1. NiPt$_2$IrSi$_4$ (#6): PBE cell volume V (Z = 1) 115.2 Å³
2. Cd$_6$Se$_2$TeS$_3$ (#1): Stillinger-Weber (force field) cell volume V (Z = 1) 326.0 Å³, volume per atom 27.17 Å³